{"compound": "Ti2MoFe4Sn", "space_group": "P4/mmm, #123", "system": "double counting: fixed, bands: pbesol, kelvin: 600", "method": "PBEsol+DMFT at 600 K with a fixed double counting", "magnetic-ion character at the poorer band edge in DMFT, set to 0 if gapless or if a wide band determines the gap [%]": 0.00}
{"compound": "FeNiPt2", "space_group": "P4/mmm, #123", "method": "PBEsol+DMFT at 600 K with a fixed double counting", "magnetic-ion character at the poorer band edge in DMFT, set to 0 if gapless or if a wide band determines the gap [%]": 0.00}
{"compound": "Sc2Mn3Cu9Sb7", "space_group": "P-6", "method": "PBEsol+DMFT at 600 K with a fixed double counting", "magnetic-ion character at the poorer band edge in DMFT, set to 0 if gapless or if a wide band determines the gap [%]": 0.00, "DMFT lasting moment m averaged over the Mn sites [Bohr magnetons]": 3.75}
{"compound": "Fe3Ga4Ge3", "space_group": "Im-3m, #229", "system": "double counting: fixed, bands: pbesol, kelvin: 600", "method": "PBEsol+DMFT at 600 K with a fixed double counting", "magnetic-ion character at the poorer band edge in DMFT, set to 0 if gapless or if a wide band determines the gap [%]": 0.00}
{"compound": "Ta2WRe", "space_group": "Fm-3m", "method": "r²SCAN+DMFT at 600 K with a fixed double counting", "magnetic-ion character at the poorer band edge in DMFT, set to 0 if gapless or if a wide band determines the gap [%]": 0.00}
{"compound": "Li3V2Sb4", "space_group": "P63/mmc, #194", "method": "PBEsol+DMFT at 600 K with a fixed double counting", "magnetic-ion character at the poorer band edge in DMFT, set to 0 if gapless or if a wide band determines the gap [%]": 0.00}
{"compound": "Fe2Si", "space_group": "P-3m1, #164", "system": "u: 7.4, j: 0.88, double counting: fixed, bands: r2scan, kelvin: 640", "method": "r²SCAN+DMFT at 640 K with U = 7.4 eV, J = 0.88 eV and a fixed double counting", "magnetic-ion character at the poorer band edge in DMFT, set to 0 if gapless or if a wide band determines the gap [%]": 0.00}
{"compound": "Co2MnSi", "space_group": "P4/mmm, #123", "system": "double counting: fixed, bands: r2scan, kelvin: 600", "method": "r²SCAN+DMFT at 600 K with a fixed double counting", "magnetic-ion character at the poorer band edge in DMFT, set to 0 if gapless or if a wide band determines the gap [%]": 0.00, "DMFT lasting moment m averaged over the Mn sites [Bohr magnetons]": 3.20}
{"compound": "cubic perovskite BaNbO3", "system": "u: 3.6, j: 0.48, double counting: following, bands: pbesol, kelvin: 600", "method": "PBEsol+DMFT at 600 K with U = 3.6 eV and J = 0.48 eV", "magnetic-ion character at the poorer band edge in DMFT, set to 0 if gapless or if a wide band determines the gap [%]": 0.00}
{"compound": "Mn2Co3Si", "space_group": "Cmmm", "method": "PBEsol+DMFT at 600 K with a fixed double counting", "magnetic-ion character at the poorer band edge in DMFT, set to 0 if gapless or if a wide band determines the gap [%]": 0.00}
{"compound": "KTiTe2", "space_group": "R-3m, #166", "system": "double counting: fixed, bands: r2scan, kelvin: 600", "method": "r²SCAN+DMFT at 600 K with a fixed double counting", "magnetic-ion character at the poorer band edge in DMFT, set to 0 if gapless or if a wide band determines the gap [%]": 0.00}
{"compound": "Ni3Ga", "space_group": "Pm-3m", "method": "r²SCAN+DMFT at 600 K with a fixed double counting", "magnetic-ion character at the poorer band edge in DMFT, set to 0 if gapless or if a wide band determines the gap [%]": 0.00}
{"compound": "WTc2Si", "space_group": "Fm-3m", "method": "r²SCAN+DMFT at 600 K with a fixed double counting", "magnetic-ion character at the poorer band edge in DMFT, set to 0 if gapless or if a wide band determines the gap [%]": 0.00}
{"compound": "Fe2Co", "space_group": "I4/mmm, #139", "system": "double counting: fixed, kelvin: 600", "method": "r²SCAN+DMFT at 600 K with a fixed double counting", "magnetic-ion character at the poorer band edge in DMFT, set to 0 if gapless or if a wide band determines the gap [%]": 0.00}
{"compound": "Mn2GeO4", "space_group": "Pbam", "method": "PBEsol+DMFT at 600 K", "magnetic-ion character at the poorer band edge in DMFT, set to 0 if gapless or if a wide band determines the gap [%]": 0.00}
{"compound": "Sc2Nb3Mn9Al", "space_group": "Imma", "system": "u: 8.0, j: 1.01, double counting: fixed, bands: r2scan, kelvin: 800", "method": "r²SCAN+DMFT at 800 K with U = 8 eV, J = 1.01 eV and a fixed double counting", "magnetic-ion character at the poorer band edge in DMFT, set to 0 if gapless or if a wide band determines the gap [%]": 0.00}